{"formula": "LaCr2Al20", "sg": "Fd-3m", "case": "neutral Cr vacancy, Cr-rich", "xc": "r2SCAN", "unrelaxed E_form [eV]": 1.45, "change in net magnetisation [μB]": -3.1}
{"formula": "TlSrLaBr6", "sg": "P-31c, no. 163", "xc": "r2SCAN+rVV10", "volume per atom [Å^3/atom]": 38.9}
{"formula": "PuHIBr", "sg": "R3m, no. 160", "xc": "r2SCAN+rVV10", "exfoliation energy normalised by in-plane area [meV/Å²]": 13.8, "energy per atom required to isolate a layer from the bulk [meV per atom]": 48, "vacuum potential jump across the isolated layer [eV]": 0.05}
{"formula": "Na2FeAlO4", "sg": "P2/m, no. 10", "xc": "r2SCAN+U shifted to the HSE06 gap", "refractive index along c* at a wavelength of 589 nm": 1.78, "n (E ∥ b, λ = 589 nm)": 1.92, "real part of the refractive index for E ∥ a at 589 nm": 1.94}